Task: estimate the the RPA on formation and cohesion (on r2SCAN's orbitals) result for ScNi$_{2}$Si$_{3}$ [I4/mmm].
Answer: cohesive energy by the RPA 4.89 eV per atom and formation energy by the RPA -0.59 eV per atom

Q: What does the RPA on formation and cohesion (on r2SCAN's orbitals) give for Co$_{5}$Al$_{6}$ [P$\bar{3}$m1]?
A: The cohesive energy by the RPA is 4.11 eV per atom.